Simulation summary

Q: What does r2SCAN give for Ir$_3$MnCa$_2$ (R$\bar{3}$m)?
A: The magnetization M is 0.00 Bohr magnetons per atom.

Task: estimate the r2SCAN result for AgLa$_4$ (I4/mmm).
Answer: magnetization M 0.22 Bohr magnetons per atom

Task: estimate the r²SCAN+rVV10 result for MgTeO$_3$ (magnesium tellurite) (P$\bar{3}$1c).
Answer: magnetization M 0.00 Bohr magnetons per atom

Task: estimate the r2SCAN result for GaO(OH) (gallium oxide hydroxide) (R3m).
Answer: magnetization M 0.00 Bohr magnetons per atom

Task: estimate the r2SCAN result for Al$_2$Sc$_6$O (Fm$\bar{3}$m) (remark: the magnetic order is undecided).
Answer: magnetization M 0.00 Bohr magnetons per atom

Q: What does r2SCAN give for GaCdCuS$_3$ (Cm)?
A: The magnetization M is 0.00 Bohr magnetons per atom.

Q: What does HSE06 give for Pd$_2$Co$_3$Fe(11$\bar{2}$0) (P3m1) (film thickness 6.5 Å)?
A: The magnetization M is 1.66 Bohr magnetons per atom.

Q: What does r2SCAN give for TiNbRhIr (I-4m2)?
A: The magnetization M is 0.00 Bohr magnetons per atom.

Task: estimate the r2SCAN result for Zr$_2$Cu$_2$O$_5$ (P$\bar{1}$).
Answer: magnetization M 0.00 Bohr magnetons per atom

Task: estimate the r2SCAN result for Hf4MnRu5 (P4/mmm).
Answer: magnetization M 0.00 Bohr magnetons per atom

Task: estimate the HSE06 result for ordered Cs$_2$Hg$_{0.5}$Zn$_{0.5}$P (R$\bar{3}$m).
Answer: magnetization M 0.00 Bohr magnetons per atom

Q: What does r2SCAN give for Rb$_2$Mg$_2$S$_3$O$_{12}$ (P2$_1$3)?
A: The magnetization M is 0.00 Bohr magnetons per atom.

Task: estimate the PBEsol+SOC result for UPt2Sn (P63/mmc) (remark: doubtful).
Answer: magnetization M 0.17 Bohr magnetons per atom

Task: estimate the r²SCAN+SOC result for Pd$_3$Pt$_4$Fe (I4/mmm).
Answer: magnetization M 0.73 Bohr magnetons per atom

Task: estimate the PBEsol result for AlCuCo (P3m1).
Answer: magnetization M 0.50 Bohr magnetons per atom

Task: estimate the r²SCAN+U result for Ta$_2$MnZn$_2$O$_8$ (C2/c).
Answer: magnetization M 0.00 Bohr magnetons per atom

Task: estimate the r2SCAN result for CoAu2Ge2 (P-3m1) (remark: the magnetic order is undecided).
Answer: magnetization M 0.00 Bohr magnetons per atom

Task: estimate the r2SCAN result for Mo$_2$WN$_3$ (P3m1).
Answer: magnetization M 0.00 Bohr magnetons per atom

Q: What does r2SCAN give for NiBaTe$_2$ (Cmcm)?
A: The magnetization M is 0.00 Bohr magnetons per atom.

Task: estimate the r2SCAN result for Co$_2$TaTi (Fm$\bar{3}$m).
Answer: magnetization M 0.71 Bohr magnetons per atom

Q: What does r2SCAN give for TaTi$_4$N$_4$ (I4/m)?
A: The magnetization M is 0.00 Bohr magnetons per atom.

Task: estimate the HISS result for Gd3ScO (Pm-3m) (at 1.5 GPa) (remark: not the ground state).
Answer: magnetization M 4.96 Bohr magnetons per atom

Q: What does r2SCAN give for Mg$_2$As$_2$O$_7$ (magnesium diarsenate) (Fd$\bar{3}$m)?
A: The magnetization M is 0.00 Bohr magnetons per atom.

Task: estimate the r2SCAN result for Ru₂LuSb (Fm3̄m).
Answer: magnetization M 0.00 Bohr magnetons per atom